Compound & Space group & System & Functional & Position of the highest occupied 4f level (r2SCAN+U) [eV] & Position of the lowest unoccupied 4f level (r2SCAN+U) [eV] \\
\hline
GdYN₂ & R3̄m & U: 6, valence: 3 & r2SCAN+U, with Gd³⁺ and U = 6 eV & -6.7 & 5.9 \\